r²SCAN+rVV10 predicts that Sr2As (#166) has a volume of 42.6 Å³ per atom.
PET-OMat-S+D3(BJ) (machine-learned potential) predicts that Cd6S5Te (R3) (+0.5% uniaxial strain along [1-100]) has a volume of 26.6 Å³ per atom.
r2SCAN predicts that In5AlAs2P4 (#1) has a volume of 25.6 Å³ per atom.
r²SCAN+U predicts that CuMnSiO4 (F222) has a volume of 10.8 Å³ per atom.